Calculated properties

We ran DFT (r2SCAN) on ScIO6Se in P3, no. 143 and found that its cell volume V is 139.6 Å³, its number of atoms in the cell is 9 and its volume per atom is 15.51 Å³. We ran r²SCAN+rVV10 on VMoSSe3 in P3m1, no. 156 and found that its volume of the conventional unit cell (Z = 1) is 117.6 Å³. When CuMnY2C in P4/mmm, no. 123 is calculated with DFT (r2SCAN), the cell volume (5 atoms) is 93.45 Å³. When AlRhZrO5 in Pca21 is calculated with DFT (r2SCAN), the unit cell volume (64 atoms) is 720.6 Å³. We ran DFT (PBE) on B2 ScRu in Pm-3m and found that its unit cell volume is 33.05 Å³, its number of atoms in the cell is 2 and its volume per atom is 16.52 Å³. When SrLa2SnO in P4/mmm is calculated with r²SCAN+rVV10, the volume of the unit cell (5 atoms) is 129.4 Å³. When MoTiZrSi6 in P2, no. 3 is calculated with DFT (PBEsol), the volume of the unit cell is 129.6 Å³ and the number of atoms in the cell is 9. We ran DFT (PBE) on Al2YLuO6 in Imm2, no. 44 and found that its unit cell volume (20 atoms) is 203.8 Å³. We ran DFT (PBEsol) on MoYO3 in Pnma, no. 62 (remark: not the ground state; doubtful) and found that its unit cell volume is 230.4 Å³ and its number of atoms in the cell is 20. We ran DFT (r2SCAN) on Cu2Pd8Fe in C2/m, no. 12 and found that its unit cell volume (22 atoms) is 311.9 Å³ and its volume per atom is 14.18 Å³. We ran r²SCAN+rVV10 on Bi2C40(CO3)3 in R3 and found that its volume of the unit cell (hexagonal axes, Z = 3) is 1563 Å³. We ran DFT (r2SCAN) on Rh2MnV in P4/mmm, no. 123 and found that its unit-cell volume (4 atoms) is 54.56 Å³.